Computed values

Crystal & Symmetry & Functional & Result \\
\hline
orthorhombic AlBe2Nb2 & #43 & DFT-PBEsol & logarithmic mean energy of the phonons that couple 23.7 meV; London penetration depth without defects 74 nm; coherence length without defects 504 nm; product of λ and the phonons' mean square energy 428 meV² \\
orthorhombic Hg2NiLa & #63 & DFT-PBEsol & logarithmic mean energy of the phonons that couple 9.7 meV; product of λ and the phonons' mean square energy 41 meV² \\
rhombohedral Pd2SbI2 & #160 & DFT-PBEsol & logarithmic mean energy of the phonons that couple 8.0 meV; London penetration depth without defects 92 nm; coherence length without defects 3699 nm; product of λ and the phonons' mean square energy 41 meV² \\
cubic Ir2MgSc & #225 & DFT-PBEsol & logarithmic mean energy of the phonons that couple 14.7 meV; product of λ and the phonons' mean square energy 65 meV² \\
cubic BaRa & #221 & DFT-PBEsol & logarithmic mean energy of the phonons that couple 4.5 meV; product of λ and the phonons' mean square energy 7 meV² \\
α-Ta2C & P-3m1 & DFT-PBEsol & logarithmic mean energy of the phonons that couple 19.3 meV; product of λ and the phonons' mean square energy 219 meV² \\
BaRh2Ge2 & I4/mmm & DFT-PBEsol & logarithmic mean energy of the phonons that couple 13.1 meV; product of λ and the phonons' mean square energy 51 meV² \\
tetragonal CaSr2Ra & #123 & DFT-PBEsol & logarithmic mean energy of the phonons that couple 4.5 meV; product of λ and the phonons' mean square energy 7 meV² \\